At the r²SCAN level, hexagonal La6Ga2Ge (P-62m, hexagonal) shows a unit cell volume of 277.0 Å³, a number of atoms in the cell of 9 and a volume per atom of 30.78 Å³. According to r²SCAN+rVV10, K2NiF4-type barium orthostannate has a volume of the unit cell of 227.5 Å³ and a number of formula units Z of 2. At the BEEF-vdW level, PtZn2Ge (P63/mmc) shows a unit cell volume (8 atoms) of 134.6 Å³ and a volume per atom of 16.83 Å³. According to HSE06, CsCdInP2 (C2/m) has a cell volume V (Z = 4) of 620.6 Å³. According to PBE+D3(BJ), ScTaP2Cl2 (P2/m) has a unit cell volume of 121.4 Å³ and a number of atoms in the cell of 6. According to SCAN, orthorhombic CsSc(SeO3)2 (Pnma, orthorhombic) has a volume of the conventional unit cell of 689.2 Å³, a number of formula units Z of 4 and a volume per atom of 17.23 Å³. According to r²SCAN+rVV10, Ba2CdAs2 (Ibam) has a unit-cell volume of 646.0 Å³ and a number of atoms in the cell of 20. According to MACE-MPA-0+D3(BJ) (machine-learned potential), tetragonal Sc2InAlN4 (P4/mmm, tetragonal) has a volume of the unit cell (8 atoms) of 88.01 Å³. At the LAK level, cubic TiV2Ru (F-43m, cubic) shows a cell volume V (Z = 4) of 230.9 Å³ and a volume per atom of 14.43 Å³. According to r²SCAN, orthorhombic Ce3Os (Pnma, orthorhombic) has a volume of the unit cell (Z = 4) of 452.2 Å³. At the BEEF-vdW level, trigonal NaInTe2 (P-3m1, trigonal) shows a cell volume V of 126.2 Å³, a number of atoms in the cell of 4 and a volume per atom of 31.56 Å³. At the r²SCAN level, orthorhombic Ce3Rh3Si2 (Pnma, orthorhombic) shows a unit cell volume (Z = 4) of 658.6 Å³. According to r²SCAN, triclinic KTlRe2O8 (P-1, triclinic) has a unit cell volume (24 atoms) of 422.9 Å³ and a volume per atom of 17.62 Å³. At the r²SCAN level, triclinic Sc3GaO4 (P-1, triclinic) shows a volume of the unit cell of 616.8 Å³, a number of formula units Z of 6 and a volume per atom of 12.85 Å³. According to PET-OMAD-S (machine-learned potential), orthorhombic Ga5Al3Bi8 (Amm2, orthorhombic) has a unit-cell volume of 1018 Å³ and a number of atoms in the cell of 32. At the GFN1-xTB (tight binding) level, cubic germanium (Ia-3, cubic) shows a conventional cell volume of 361.0 Å³, a number of atoms in the cell of 16 and a volume per atom of 22.57 Å³.